* Ni₈Cd (I4/mmm, no. 139): r2SCAN meta-GGA cell volume (18 atoms) 205.9 Å³
* BaAlF₆ (Fm-3m, no. 225): r2SCAN meta-GGA cell volume (32 atoms) 677.1 Å³
* In₄SnTe₅ (I4/mmm, no. 139): r2SCAN meta-GGA cell volume (20 atoms) 614.0 Å³
* monoclinic yttrium orthoniobate: DFT (PBEsol) cell volume 290.0 Å³, number of formula units Z 4
* MnFePtPd (Pmmm, no. 47): MACE-MPA-0 (machine-learned potential) (remark: not the ground state) cell volume (Z = 1) 57.62 Å³
* Heusler LiPd2Ge (Fm-3m): optB86b-vdW cell volume (16 atoms) 219.5 Å³
* CrCuSe₄ (P2/m, no. 10): MACE-MPA-0 (machine-learned potential) cell volume (Z = 1) 131.7 Å³, volume per atom 21.96 Å³
* VSi (P2₁3, no. 198): MACE-MPA-0 (machine-learned potential) cell volume 106.1 Å³, number of atoms in the cell 8, volume per atom 13.26 Å³